HfCuAl₂ (space group #63) by r²SCAN -> principal EFG component Vzz at the Hf site -6.38 ×10²¹ V/m², EFG asymmetry parameter η at the Hf site 0.91, absolute value of the nuclear quadrupole coupling constant of hafnium 520 MHz, highest nuclear quadrupole resonance frequency of hafnium 102 MHz, principal EFG component Vzz at the Cu site 3.88 ×10²¹ V/m², EFG asymmetry parameter η at the Cu site 0.81